Calculated properties

r2SCAN+rVV10 predicts that tetragonal AgCuZnSnTe4 (space group I-4) has a unit cell volume (Z = 2) of 479.2 Å³ and a volume per atom of 29.95 Å³.
r2SCAN+U+rVV10 predicts that Rb3Fe2Cl9 (space group P-3m1) has a unit cell volume (14 atoms) of 355.9 Å³.